Computed values

At the rVV10 level, C₈H₆N₂O₂Se₄ in P-1 shows a unit cell volume of 286.1 Å³ and a number of atoms in the cell of 22.
At the r2SCAN meta-GGA level, Sc₃ReSi₃ in Pnma shows a unit cell volume of 482.7 Å³ and a number of atoms in the cell of 28.
According to r2SCAN meta-GGA, Cu₃GeS₄ in I-42m has a unit cell volume of 287.4 Å³, a number of formula units Z of 2 and a volume per atom of 17.96 Å³.
At the r2SCAN meta-GGA level, Cu3Au-type PtCu₃ shows a unit cell volume (Z = 1) of 50.15 Å³ and a volume per atom of 12.54 Å³.
According to DFT (PBE), NaCrTe₂ in R-3m has a unit cell volume (hexagonal axes, 12 atoms) of 319.6 Å³.
At the PET-OMAD-S (machine-learned potential) level, InBSi in P6₃/mmc shows a unit cell volume (Z = 2) of 102.4 Å³.
According to GFN1-xTB (tight binding), zinc-blende aluminum arsenide has a unit cell volume (8 atoms) of 173.6 Å³.
According to r2SCANh, η2-CuAl has a unit cell volume of 273.4 Å³, a number of formula units Z of 10 and a volume per atom of 13.67 Å³.
At the SevenNet-0 (machine-learned potential) level, Th₃Au₄ in R-3 shows a unit cell volume (hexagonal axes) of 1052 Å³ and a number of formula units Z of 6.
According to HSE06 hybrid DFT, In₂Ga₃Al₃P₈ in P3m1 has a unit cell volume of 346.4 Å³ and a number of formula units Z of 1.
At the DFT (PBEsol) level, LiBa₄AuC₂O₁₀ in I-42m shows a unit cell volume of 510.4 Å³, a number of formula units Z of 2 and a volume per atom of 14.18 Å³.
At the r2SCAN meta-GGA level, CsW₃O₉ in P6/mmm shows a unit cell volume of 181.3 Å³, a number of formula units Z of 1 and a volume per atom of 13.95 Å³.
At the DFT (PBEsol) level, arsenopyrite iron sulfarsenide shows a unit cell volume of 166.1 Å³, a number of formula units Z of 4 and a volume per atom of 13.85 Å³.
According to SCAN+rVV10, Zr₃Pt₄Si₄ in Immm has a unit cell volume of 348.2 Å³, a number of formula units Z of 2 and a volume per atom of 15.83 Å³.
According to DFT (PBEsol), FrTlI₂ in R-3m has a unit cell volume (hexagonal axes) of 587.4 Å³ and a number of formula units Z of 3.
At the r2SCAN meta-GGA level, Ga4TiO8 in C2/m shows a unit cell volume (Z = 2) of 290.2 Å³ and a volume per atom of 11.16 Å³.
At the r2SCAN+rVV10 level, Bi8Mo7Se12S14 in R3 shows a unit cell volume (hexagonal axes) of 3031 Å³ and a number of atoms in the cell of 123.
At the r2SCAN meta-GGA level, Mg₇Ge₉O₂₄ in R3 shows a unit cell volume (hexagonal axes, Z = 3) of 1194 Å³.
At the DFT (PBEsol) level, Y2LuScO6 in P21/c shows a unit cell volume (Z = 2) of 253.5 Å³.
According to SCAN, zinc-blende CdSe in F-43m has a unit cell volume (Z = 4) of 229.2 Å³.
At the r2SCAN meta-GGA level, CoNi2InC in P4/mmm shows a unit cell volume of 56.45 Å³ and a number of formula units Z of 1.
At the MACE-MPA-0 (machine-learned potential) level, Ge₄PbC₃ in P3m1 shows a unit cell volume (Z = 1) of 133.9 Å³.
At the SevenNet-0 (machine-learned potential) level, YMg2SbO6 in R3 shows a unit cell volume (hexagonal axes, 30 atoms) of 363.9 Å³.
At the DFT (PBE) level, Pb₂CuMgO₄ in P4/mmm shows a unit cell volume (8 atoms) of 134.0 Å³.
According to r2SCAN+rVV10, MgZrIrRh in P-42m has a unit cell volume of 257.4 Å³ and a number of formula units Z of 4.
According to DFT (PBE), B2 HfRu in Pm-3m has a unit cell volume (Z = 1) of 34.17 Å³.
According to r2SCAN+rVV10, Ba₂PbTe₃ in Immm has a unit cell volume of 482.8 Å³ and a number of formula units Z of 2.
At the HISS level, Ag7Al in Fm-3m shows a unit cell volume of 553.5 Å³ and a number of formula units Z of 4.
According to r2SCAN+rVV10, RbBa₂Ni₅Ge₅ in P4/nmm has a unit cell volume (26 atoms) of 586.0 Å³.
According to DFT (PBEsol), MgYZn2Al in I-4m2 has a unit cell volume (10 atoms) of 191.0 Å³.
According to r2SCAN+rVV10, NdOs₄B₄ in P4₂/n has a unit cell volume (18 atoms) of 228.4 Å³ and a volume per atom of 12.69 Å³.
At the DFT-LDA level, ScInCO in R-3m shows a unit cell volume (hexagonal axes) of 321.1 Å³, a number of formula units Z of 6 and a volume per atom of 13.38 Å³.